a film of tetragonal GeO2(101) on SrAu2O4(110) was studied in r2SCAN+rVV10, where its work of interfacial separation equals 2.06 J/m2, its shortest interatomic distance across the interface equals 1.82 Å and its interface dipole equals 1.72 eV.
Within r2SCAN+rVV10, a film of TiTc(110) on Cu(110), lattice match 2 is found to have a work of interfacial separation of 3.97 J/m2, a shortest interatomic distance across the interface of 2.47 Å and a contact potential difference V_CPD of 0.0865 eV.
a film of Ca2Sn(001) on TaON(100) was studied in r2SCAN+rVV10, where its work of interfacial separation equals 1.35 J/m2, its shortest interatomic distance across the interface equals 2.20 Å and its interface dipole equals -2.26 eV.
Fd-3m LaRu2(111) on P21/c MoO2(010) was studied in r2SCAN+rVV10, where its work of interfacial separation equals 2.45 J/m2, its shortest interatomic distance across the interface equals 2.09 Å and its contact potential difference V_CPD equals -3.24 eV.
Within r2SCAN+rVV10, Pnma Sb2S3(100) on I-4 Cu2ZnSnSe4(100) is found to have a work of interfacial separation of 0.49 J/m2, a shortest interatomic distance across the interface of 2.22 Å and an interface dipole of -0.26 eV.
a film of BiNbO4(010) on polar orthorhombic ZrO2(210) was studied in r2SCAN+rVV10, where its work of interfacial separation equals 1.30 J/m2, its shortest interatomic distance across the interface equals 2.05 Å and its interface dipole equals -1.21 eV.
Within r2SCAN+rVV10, a film of Al(100) on Bi12GeO20(100) (remark: this method failed a lab check: work of separation) is found to have a work of interfacial separation of 1.77 J/m2.
Within r2SCAN+rVV10, a film of Cu(111) on SrCaGe(100) (remark: this method failed a lab check: work of separation) is found to have a work of interfacial separation of 1.18 J/m2.
a film of YB4(001) on α-W(100) was studied in r2SCAN+rVV10, where its work of interfacial separation equals 6.03 J/m2, its shortest interatomic distance across the interface equals 2.18 Å and its contact potential difference V_CPD equals 0.303 eV.
a film of SrGeO3(10-1) on SrSiO3(10-1) was studied in r2SCAN+rVV10, where its work of interfacial separation equals 1.68 J/m2, its shortest interatomic distance across the interface equals 2.46 Å and its interface dipole equals 0.149 eV.
Within r2SCAN+rVV10, a film of hexagonal YSi2(10-11) on InGaN2(100) [wurtzite (11-20)], lattice match 2 (remark: this method failed a lab check: work of separation) is found to have a work of interfacial separation of 1.91 J/m2.
a film of Ta(110) on TiTe2(0001) was studied in r2SCAN+rVV10, where its work of interfacial separation equals 1.87 J/m2, its shortest interatomic distance across the interface equals 2.76 Å and its contact potential difference V_CPD equals -0.05 eV.
Fd-3m ZrW2(100) on Fm-3m Cu(100), fit 3 was studied in r2SCAN+rVV10, where its work of interfacial separation equals 3.81 J/m2, its shortest interatomic distance across the interface equals 2.48 Å and its contact potential difference V_CPD equals -0.476 eV.
a film of InS(010) on InGaAs2(100) [zincblende (110)] was studied in r2SCAN+rVV10, where its work of interfacial separation equals 1.04 J/m2, its shortest interatomic distance across the interface equals 2.29 Å and its interface dipole equals 0.91 eV.
a film of Ni2Si(001) on B6O(01-12) was studied in r2SCAN+rVV10 (remark: this method failed a lab check: work of separation), where its work of interfacial separation equals 3.15 J/m2.
Within r2SCAN+rVV10, a film of CaGa4O7(100) on FeF2(101) is found to have a work of interfacial separation of 1.45 J/m2, a shortest interatomic distance across the interface of 1.91 Å and an interface dipole of 0.10 eV.
Within r2SCAN+rVV10, a film of Fe(110) on TmAu(110) is found to have a work of interfacial separation of 3.21 J/m2, a shortest interatomic distance across the interface of 2.56 Å and a contact potential difference V_CPD of 1.37 eV.
a film of Na(100) on LuRh2(100), lattice match 4 was studied in r2SCAN+rVV10, where its work of interfacial separation equals 1.54 J/m2, its shortest interatomic distance across the interface equals 2.83 Å and its contact potential difference V_CPD equals -1.83 eV.
Cmcm TiSi2(001) on P-4m2 Si3Ge(210) [diamond structure (310)] was studied in r2SCAN+rVV10 (remark: this method failed a lab check: work of separation), where its work of interfacial separation equals 1.85 J/m2.
Within r2SCAN+rVV10, a film of Al(100) on Zr3Te(110), lattice match 3 is found to have a work of interfacial separation of 3.51 J/m2, a shortest interatomic distance across the interface of 2.63 Å and a contact potential difference V_CPD of 0.721 eV.
a film of CeO2(110) on Li3N(10-10) was studied in r2SCAN+rVV10, where its work of interfacial separation equals 1.86 J/m2, its shortest interatomic distance across the interface equals 1.89 Å and its interface dipole equals 0.70 eV.
Within r2SCAN+rVV10, Fd-3m LiZn(100) on F-43m InSb(100) (remark: this method failed a lab check: work of separation) is found to have a work of interfacial separation of 1.57 J/m2.
a film of InN(10-10) on trigonal La2O3(0001) was studied in r2SCAN+rVV10, where its work of interfacial separation equals 1.44 J/m2, its shortest interatomic distance across the interface equals 2.14 Å and its interface dipole equals 0.917 eV.
Within r2SCAN+rVV10, a film of Ca3SnO(110) on cubic CdS(110) is found to have a work of interfacial separation of 1.29 J/m2, a shortest interatomic distance across the interface of 2.57 Å and an interface dipole of -2.32 eV.